First-principles data

crystal	symmetry	functional	formation energy per atom [eV per atom]
Mg2 Sr1 Y1	P4/mmm, tetragonal	r2SCAN	-0.1